Simulation summary

DFT-r2SCAN gives hexagonal Al$_{6}$BaCo$_{2}$Ga$_{3}$ (space group P6/mmm) an interband ε2 (3 eV) of 22 and an interband ε2 (5 eV) of 7.6.
r2SCAN+rVV10 predicts that CoTeSe2 (space group P21/m) has an interband ε2 (3 eV) of 12 and an interband ε2 (5 eV) of 5.2.